First-principles data

Fm-3m NbN(100) on P63mc AlN(10-10) by r2SCAN+rVV10 (remark: this method failed a lab check: work of separation) -> work of separation 1.75 J/m²
TaMo6(100) surface (#139), film 6.3 angstroms in thickness by HSE06 -> calculated energy band gap 0.00 eV
stringhamite (CaCuSiO4·H2O) by r2SCAN+U -> AFM–PM transition temperature TN 7.8 K, molecular-field ordering temperature 24 K, paramagnetic Curie temperature θp -24 K, magnon energy bandwidth 15 meV, fastest spin-wave speed 5.1 km s⁻¹
ZnWO4 (#13), calculated at 300 K by r2SCAN -> cubic force at classical thermal amplitudes (% of harmonic) 14, 100 × τ_4ph⁻¹/τ_total⁻¹ for heat-carrying modes 8, wave-like tunneling share of κL in percent 8
Sr3PbTe4 (#123), neutral Sr-on-Pb antisite defect, 32 atoms per supercell by r2SCAN -> average nearest-neighbor outward relaxation at the defect site 0.025 Å, largest displacement of a host atom 0.025 Å
Ti4V3N8 (#166) by r2SCAN -> crystallographic density Dx 5.28 g/cc, energy relative to the most stable decomposition products 65 meV per atom, cohesive energy 6.28 eV per atom, N(EF) 0.29 per eV per atom
Sc8RhAg2 (#12) by r2SCAN -> ρλ figure of merit along the worst transport axis 53.9 ×10⁻¹⁶ Ω m², charge-current spin polarization Pj 45 %
YThAl6 (#187) by r2SCAN -> σ_abs/V for a small spherical nanoparticle in water at λ = 400–700 nm 11 μm²/μm³, σ_abs/V for a small spherical nanoparticle in water at λ = 700–1350 nm 2.9 μm²/μm³
AlTaO4 (#12), Cl dopant on an O site, 4i Wyckoff site with reduced coordinates (0.14, 0, 0.03) by HSE06 -> E(0/+1) - E_VBM 4.77 eV, E_CBM - E(0/+1) 0.97 eV
SrGeO3 (#19), calculated at 300 K by r2SCAN -> phonon thermal conductivity 1.9 W/m-K, lattice thermal conductivity κl in the absence of isotopic disorder 1.9 W/m-K, κL at 100 nm grain size 1.5 W/m-K, lattice thermal diffusivity 0.87 mm²/s, CV 2.13 MJ/(m³ K), heat-capacity-weighted mean anharmonic linewidth relative to frequency (%) 4.1
YMgPd5Si2 (#123) by r2SCAN -> Y 4d partial density of states at the Fermi level per eV per Y atom 0.13, Pd 4d partial density of states at the Fermi level per eV per Pd atom 0.090, Si 3p partial density of states at the Fermi level per eV per Si atom 0.30
SnGe3S4 (#6), p-type transport by HSE06 + SOC -> highest power factor normalised by the relaxation time at 300 K with a Seebeck coefficient of magnitude no less than 100 microvolts per K 11 ×10¹⁰ W/(m K² s)
FePtPd3Mn3 (#25) by GAM (remark: not the ground state) -> total magnetic moment per atom 2.07 μB per atom
Pd14GaSn (#123) by r2SCAN -> σ_abs/V for a small spherical nanoparticle in water at λ = 400–700 nm 18 μm²/μm³, σ_abs/V for a small spherical nanoparticle in water at λ = 700–1350 nm 3.9 μm²/μm³
Ca5VO6 (C2/m) by r2SCAN+U -> C11 236 GPa, C12 65.8 GPa, C13 73.2 GPa, C22 234 GPa, C23 72.7 GPa, C33 228 GPa
SrLa2YCo (#123) by r2SCAN -> σ_abs/V for a small spherical nanoparticle in water at λ = 400–700 nm 18 μm²/μm³, σ_abs/V for a small spherical nanoparticle in water at λ = 700–1350 nm 6.8 μm²/μm³